Computed values

formula  space group  method  remark  result
MnBr2  P63mc  PBEsol+SOC  another spin order may be lower  magnetic moment per formula unit 5.00 μB
Ba₃As₂P  No. 189  r2SCAN+rVV10  -  net magnetic moment 0.00 μB/formula unit
Co₂B  No. 70  OFR2  -  magnetic moment per formula unit 2.24 μB
Sc₂SnO₅  No. 63  DFT (r2SCAN)  -  total magnetic moment 0.00 μB per formula unit
Ti₃Ni₂In₃  No. 189  DFT (r2SCAN)  -  total magnetic moment 1.74 μB per formula unit
Na₂BaIrO₄  No. 119  optPBE-vdW  -  magnetic moment 0.00 μB/formula unit
Pb₃CdI₈  No. 156  r2SCAN+rVV10  -  total magnetic moment 0.00 μB per formula unit
CoPtO₃  No. 65  TPSS  -  total magnetic moment 1.88 μB/formula unit